Calculated properties

Within r2SCAN meta-GGA, the H-terminated diamond(110)/Ni2In3 interface is found to have a specific interface energy γ_i of 0.18 J m-2. Within r2SCAN+rVV10, tetragonal K2PbCl2F2 in I4/mmm, No. 139 is found to have a formation energy per atom of -2.33 eV atom⁻¹. Ba3SrNb2O9 in P63/m was studied in HSE06 hybrid DFT, where its computed band gap E_g equals 5.18 eV. A pair made of a C atom occupying a Si lattice site and a vacancy on the N sublattice in β-silicon nitride was studied in HSE06 hybrid DFT (remark: C_Si–v_N(-3) can rearrange into a lower defect; C_Si–v_N can rearrange into a lower defect; shallow levels aren't counted), where its lowest stable q equals -3 e. Within r2SCAN+rVV10, TlAgTcBr6 in P312 is found to have an energy above hull (E_hull) of 64 meV atom⁻¹, a cohesive energy (E_coh) of 2.94 eV atom⁻¹, a calculated density of 5.15 g/cm^3 and a formation energy E_f calculated with spin–orbit coupling (SOC) of -0.582 eV atom⁻¹. Within r2SCAN meta-GGA, monoclinic copper iridium sulfide CuIrS2 in P2/m, No. 10 is found to have an occupation n_3d per Cu atom of 9.7, an occupied Cu 3d band center relative to the valence band maximum of -2.65 eV, an occupation n_5d per Ir atom of 7.6, an occupied Ir 5d band center relative to the valence band maximum of -3.39 eV, an occupation n_3p per S atom of 4.5 and an occupied S 3p band center relative to the valence band maximum of -5.07 eV. Within DFT (PBEsol), tetragonal scandium rhodium silver boride Sc2Rh4Ag2B in I4/mmm, No. 139 is found to have an incompressibility of 179 GPa. Within rev-vdW-DF2, cubic tantalum(IV) sulfide in Pa-3, No. 205 is found to have a formation energy per atom of -0.78 eV atom⁻¹. In the lab, TaS2 (phase not stated) shows a formation enthalpy of -84.6 kcal/mol, or -1.22 eV/atom (298 K). SrMg10Ag2 in Fmmm was studied in r2SCAN meta-GGA, where its bare conduction-electron plasma energy E_p equals 5.17 eV, its smallest principal value of unscreened ħω_p equals 4.93 eV, its ħω of the lowest plasmon equals 10.02 eV, its −ε_1/ε_2 at 633 nm equals 1.4, its α_s (opaque sample) equals 19 % and its visible light transmittance of a 10 nm film equals 27 %. Within r2SCAN meta-GGA, MgAgAs-type ErPtSb (for T = 600 K) is found to have a median mean free path of heat-carrying phonons of 14 nm, a κ-weighted median phonon speed of 1.8 km/s and a median lifetime of heat-carrying phonons of 7.3 ps. Within r2SCAN+rVV10, Rb3BAs2 in C2/c is found to have a root-mean-square displacement of Rb along one axis at 298 K of 0.174 Å, a root-mean-square displacement of B along one axis at 298 K of 0.138 Å and a root-mean-square displacement of As along one axis at 298 K of 0.161 Å. Within HSE06 hybrid DFT, chalcopyrite ZnSiP2 in I-42d is found to have a computed band gap E_g of 1.98 eV. Experimentally, it has a band gap of 2.07 eV (chalcopyrite). trigonal SbPoCl in P3m1, No. 156 was studied in r2SCAN + SOC, where its spin splitting of the valence band equals 10 meV, its VB spin-splitting coefficient α equals 0.86 eV Å, its conduction band spin-splitting energy equals 40 meV and its k-linear conduction-band spin-splitting coefficient equals 2.1 eV Å. Within a learned potential, a-Ge0.38S0.62 is found to have a mass density (ρ) of 2.929 g/cm^3, an atomic number density ρ_0 of 37.149 atoms/nm³ and a MCN of 2.721. Within r2SCAN meta-GGA, tetragonal NdMnSbO in P4/nmm, No. 129 (remark: 4f levels left out) is found to have an energy above hull (E_hull) of 0.0 meV atom⁻¹, a calculated density of 6.68 g/cm^3, a net magnetic moment excluding 4f moments of 0.00 μB per formula unit and a formation energy E_f calculated with spin–orbit coupling (SOC) of -1.923 eV atom⁻¹. Mg4SeSTe2 in C2 was studied in PET-MAD-S 1.6 (machine-learned potential), where its cell volume per atom equals 28.7 Å^3/atom.